Calculated properties

| Compound | Symmetry | Method | Mean atomic volume [A^3/atom] |
|---|---|---|---|
| Sc2NbO5 | P21/c | r2SCAN meta-GGA | 11.7 |
| Ba3Au4Al4 | I-43m | r2SCAN meta-GGA | 25.1 |
| ScPd2Pb | Fm-3m | r2SCAN meta-GGA | 18.3 |
| Zr4RhGa | P4/mcc | r2SCAN meta-GGA | 20.1 |
| Cu2AuBr4 | P-42m | r2SCAN+rVV10 | 25.7 |
| Ra2Ni(OH)6 | P21/c | r2SCAN+U | 10.9 |
| C16H14N2O2S | P-1 | r2SCAN+rVV10 | 9.6 |
| Hg3ZnSeTe3 | R3m | r2SCAN+D3(BJ)-ATM | 31.8 |
| Sc3Pd4Al | I4/mmm | r2SCAN meta-GGA | 16.9 |
| Re9C | P-6m2 | r2SCAN meta-GGA | 13.8 |
| LiMnF3 | R-3 | r2SCAN+U | 11.1 |
| HoTmO2(CN2) | P3m1 | r2SCAN meta-GGA | 13.4 |